First-principles data

[r2SCAN meta-GGA] FeRh2Pd (space group No. 123): density of states at the Fermi energy = 1.16 per eV per atom